MACE-MPA-0 (machine-learned potential) run on GeO2 (germanium(IV) oxide) in I4_1/amd finished: energy relative to the rutile structure = 51.34 meV/atom